ZnSnCu$_2$O$_4$ (I4mm) was studied in rev-vdW-DF2, where its unit-cell volume (16 atoms) equals 232.8 Å³.